DFT results

r²SCAN+U+rVV10 run on SnMn₅Cl₁₂ (space group C2/m) finished: μ0M = 0.14 T
r2SCAN run on Mn2Ni5Sn (space group Pbam) finished: μ0M = 1.21 T, spin polarization of the density of states at the Fermi level = 2 %